DFT results

r2SCAN+rVV10 run on CaTiSiO5 in C2/c finished: bulk elastic modulus = 140 GPa; vs experimental value: bulk modulus = 131.4 GPa (titanite A2/a, isothermal, high-pressure A2/a phase, fit to data above 3.6 GPa, K' fixed at 4, high-pressure X-ray diffraction)
r2SCAN with HSE06 band edges run on W on a HfO2 substrate (remark: a learned potential made the glass; doubtful) finished: p-type SBH = 3.97 eV
r2SCAN with HSE06 band edges run on RbH2PO3 in No. 14, barium on the rubidium site (Ba_Rb), 4e (0.05, 0.02, 0.23) finished: number of singly occupied orbitals in the +1 charge state = 0.00, number of singly occupied orbitals in the 0 charge state = 1, number of singly occupied orbitals in the -1 charge state = 0.00
DFT-r2SCAN run on W7Ti in No. 123 finished: Tc assuming an effective Coulomb repulsion μ* of 0.10 = 0.00 K, Tc assuming an effective Coulomb repulsion μ* of 0.16 = 0.00 K
DFT-r2SCAN run on Ga2AuCu4 in No. 71 finished: width of the hyperbolic frequency range = 0.00 eV, mean imaginary part of the interband dielectric function from 800 to 2500 nm = 32
DFT-r2SCAN run on Ga4Ca3Ge2 in No. 12, (100)-oriented surface, Ca-terminated, with Ga beneath finished: vacuum work function = 2.98 eV
r2SCAN+rVV10 run on C7H6BFO2 in P-1 finished: carbon 2p occupation number per atom = 2.8, normalized first moment of the occupied C 2p projected density of states about the VBM = -4.38 eV, hydrogen 1s occupation number per atom = 0.6, normalized first moment of the occupied H 1s projected density of states about the VBM = -5.58 eV, boron 2p occupation number per atom = 1.3, normalized first moment of the occupied B 2p projected density of states about the VBM = -4.66 eV
r2SCAN+rVV10 with HSE06 band edges run on vertical MoTeS/MoTe2 heterostructure of monolayers (remark: this method failed a lab check: barrier for holes) finished: valence band offset of MoTe2 with respect to MoTeS = 1.01 eV
r2SCAN+rVV10 run on Pm-3m FeCo(110) on Pnnm OsSb2(010) finished: minimum distance across the interface d_min = 2.43 Å, interface dipole potential step ΔV = 0.347 eV
DFT-r2SCAN run on YNi4In6 in I-42m finished: elastic tensor component C11 = 194 GPa, elastic tensor component C12 = 39.9 GPa, elastic tensor component C13 = 58.7 GPa, elastic tensor component C33 = 183 GPa, elastic tensor component C44 = 55.2 GPa, elastic tensor component C66 = 40.2 GPa
r2SCAN+SOC run on MgZrPt2Sb2 in I-42d, electrons (remark: The undoped crystal's own electrons and holes change the coefficient by 10 μV/K or more up to 10¹⁸ per cm³ at 600 K and up to 10¹⁹ at 900 K, and the second set's often at heavier doping and lower temperature too. Those values, of which some even have their sign reversed, hang on the gap, and on giving electrons and holes the same relaxation time. HSE06 gives these bands a gap of 0.46 eV) finished: Seebeck coefficient (1e+18 cm⁻³ doping, 900 K) = 23 μV K⁻¹, Seebeck coefficient (1e+19 cm⁻³ doping, 900 K) = -135 μV K⁻¹, Seebeck coefficient (1e+20 cm⁻³ doping, 900 K) = -188 μV K⁻¹, Seebeck coefficient (1e+21 cm⁻³ doping, 900 K) = -136 μV K⁻¹
r2SCAN+DMFT at 600 K with a fixed double counting, paramagnetic run on CoMn2Ge in No. 44 finished: DMFT gap in the paramagnetic phase = 0.0 eV, maximum instantaneous local moment along a single axis (DMFT) = 3.21 Bohr magnetons, long-lived local magnetic moment (DMFT) = 2.87 Bohr magnetons
DFT-r2SCAN run on CaTeO3 in No. 4 finished: shear modulus of elasticity = 20 GPa, Young's modulus (Y) = 49 GPa
PET-OMAD-S (machine-learned potential) run on CdHOBr in No. 186 finished: softest optical mode frequency at q = 0 (negative if unstable) = 32.87 cm-1
DFT-r2SCAN run on Ba2BiAmO6 in C2/m finished: americium 6d occupation number per atom = 1.6, normalized first moment of the occupied Am 6d projected density of states about the VBM = -3.53 eV, americium 5f occupation number per atom = 5.9, normalized first moment of the occupied Am 5f projected density of states about the VBM = -1.30 eV, oxygen 2p occupation number per atom = 4.9, normalized first moment of the occupied O 2p projected density of states about the VBM = -2.69 eV
r2SCAN+rVV10 run on WHfMn2O8 in No. 65, (010)-oriented surface, 7.0 Å thick layer (remark: not the ground state) finished: surface energy per unit area = 0.49 J m-2